Within r²SCAN+rVV10, ScIn3S6 in I-4m2 is found to have a total spin moment of 0.00 μB/formula unit.